First-principles data

| Formula | Space group | Case | Theory | Remark | Result |
|---|---|---|---|---|---|
| Heusler TiFe2Al | - | - | LDA (VWN) | - | calculated band-gap energy 0.00 eV |
| Ti2VO4 | Fdd2 | 600 K | r2SCAN+U | - | median MFP of heat-carrying phonons 16 nm; median vg of heat-carrying phonons 4.0 km s⁻¹; median relaxation time of heat-carrying phonons 3.7 ps |
| BaIr4S8 | C2/m | - | HSE06 | - | optical dielectric constant 10.4; optical index n 3.23; birefringence 0.215; electronic zero-frequency reflectivity R(0) 0.278; αe 43.5 Å³ per formula unit |
| Mn3Pd12Ge | P4/mmm | - | r2SCAN | metallic, and in good metals electrons carry most of the heat | Pugh's ductility index (B/G) 3.28; speed of sound (longitudinal) 4.68 km s⁻¹; transverse acoustic velocity 2.18 km s⁻¹; mean acoustic wave velocity 2.45 km s⁻¹; θD 297 K; glass limit of κ_lat 0.83 W/(m·K) |
| film of cubic BAs(110) on cubic SiC2N4(110) | - | - | r2SCAN+rVV10 | - | work of separation 0.76 J m-2; shortest interatomic distance across the interface 1.45 Å; interface dipole potential 0.34 eV |
| film of trigonal Ti6O(0001) on TaN(11-20) [P-6m2] | - | - | r2SCAN+rVV10 | - | work of separation 5.05 J m-2; shortest interatomic distance across the interface 2.23 Å; CPD 0.04 eV |
| Zr2AuZn | P4/mmm | neutral Au on the Zn site, 32 atoms per supercell, pure elements as reference | PBEsol | - | E_form -0.42 eV |
| Pt9AgSn2 | P4/mmm | - | r2SCAN | - | 5p orbital population per Sn atom (occupied states) 2.5; centroid of the occupied Sn 5p PDOS (EF = 0) -5.23 eV |
| Hg3BeTe4 | I-42m | Te vacancy | HSE06 | - | trap level Et − Ev (2+/0) 0.47 eV; trap depth Ec − Et (2+/0) 0.40 eV |
| YCu3Pd4O12 | Im-3 | - | r2SCAN+U | - | volume magnetization μ0M 0.18 T; spin polarization at EF -5 % |
| Cu2Ga2STe3 | C2 | biaxially strained by +2% in the (001) plane, cell otherwise fixed | N12 | - | energy difference ΔE with respect to the unstrained lattice 6.962 meV atom⁻¹; mean in-plane stress (negative in compression) 2.403 GPa |
| EuIrTlH6 | F-43m | - | r2SCAN shifted to the HSE06 gap | - | direct-transition absorption coefficient α(589 nm) 0.00 per μm; η_max of an ideal 0.5 μm thick solar cell (direct transitions only) 19.5 % |
| AgTiF6 | P-1 | - | r2SCAN | - | axial strain εa (%) at a volume strain of 1% 0.37; per cent change in b-axis length for a unit-cell volume change of 1 per cent 0.70; % change in c per 1% change in cell volume -0.03 |
| K2O2 | Cmce | 300 K | r2SCAN | - | a-axis phonon thermal conductivity κph 3.3 W/(m·K); κL,b 3.0 W/(m·K); lattice thermal conductivity κl in the c direction 3.3 W/(m·K) |
| Sr-åkermanite (Sr2MgSi2O7) | P-421m | - | r2SCAN+rVV10 | - | cohesive energy 6.23 eV per atom |
| Na2Mn2(C2O4)(SO3)2·2H2O | C2/c | - | r2SCAN+U+rVV10 | - | elastic constant C11 95.1 GPa; elastic constant C12 36.4 GPa; elastic constant C13 49.1 GPa; elastic constant C22 79.4 GPa; elastic constant C23 34.2 GPa; elastic constant C33 79.0 GPa |
| Sc2CuAl | Fm-3m | - | r2SCAN | - | ε2^inter(0.5 eV) 46; ε2^inter(0.75 eV) 9.9; ε2^inter(1 eV) 9.1; ε2^inter(1.25 eV) 15; ε2^inter(1.5 eV) 21; ε2^inter(2 eV) 16 |
| Ti3InN | Pm-3m | -2% biaxial strain parallel to (001) | LDA | - | V/N 13.8 Å³/atom |
| CaMnP2O7 | P21/c | - | r2SCAN+U shifted to the HSE06 gap | - | refractive index extrapolated to infinite wavelength 1.65; optical dielectric constant 2.74; refractive index at a wavelength of 589 nm 1.67; Δn(λ → ∞) 0.024; refractive-index anisotropy at 589 nm 0.025; Vd 71 |
| WMo2S6 | P3m1 | - | r2SCAN+rVV10 | - | enthalpy of formation -0.96 eV per atom |
| RaPo | Fm-3m | - | a fit to the RPA's screening (on r2SCAN's bands) | - | screening parameter μ 1.10 Å⁻¹ |
| Au4GaSnSb2 | I4/mmm | neutral Sb on the Au site (next to 1 Ga, 4 Sb and 1 Sn), 32 atoms per supercell, pure elements as reference | r2SCAN+D3(BJ)+SOC | doubtful: it includes the strain energy of another functional's geometry | E_form 0.03 eV |
| monoclinic HfO2 | - | pair made of substitutional In on the Hf site and substitutional Si on the Hf site | PBE0 | the host may rearrange around In_Hf–Si_Hf(+1); the host may rearrange around In_Hf–Si_Hf(+2) | trap level Et − Ev (2+/+) 0.58 eV |
| LiAcPt2Ge2 | P-3m1 | - | r2SCAN | - | ρ × λ (worst axis) 38.8 ×10⁻¹⁶ Ω m² |
| PtPdTe3Se | P3m1 | isolated sheet, layer number N = 1 | rVV10 | - | cleaving energy 0.85 J m-2 |
| CaZnOS | P63mc | substitutional F on the O site, Δμ at the growth limit of lowest defect ΔHf | r2SCAN with HSE06 band edges | - | defect formation energy ΔHD,q (q = +1, EF = EV) -1.46 eV; defect formation energy ΔHD,q (q = -1, EF = EV) 5.32 eV |
| Cu3PdBr8 | C2/m | - | r2SCAN+U+rVV10 | - | net spin moment 0.00 μ_B/atom |
| BaSrAgBi | F-43m | biaxially strained by +4.5% in the (111) plane, cell otherwise fixed | PBEsol | - | lowest optical phonon frequency at Γ (imaginary shown as negative) 36.53 cm^-1 |
| film of orthorhombic TiGe2(010) on CsCl-type TmTl(111) | - | - | r2SCAN+rVV10 | - | work of separation 2.72 J m-2; shortest interatomic distance across the interface 2.79 Å; CPD 1.55 eV |
| α-GeS | - | substitutional O on the S site, Δμ at the growth limit of lowest defect ΔHf | r2SCAN+rVV10 with HSE06 band edges | - | formation energy for EF in the middle of the band gap 0.85 eV |
| film of tetragonal MoO2(100) on tetragonal HgCdTe2(100) [zincblende (110)] | - | - | r2SCAN+rVV10 | this method failed a lab check: work of separation | work of separation 0.17 J m-2 |
| Cs2TlHg2F7 | I4/mmm | - | r2SCAN | - | enthalpy of formation -2.12 eV per atom |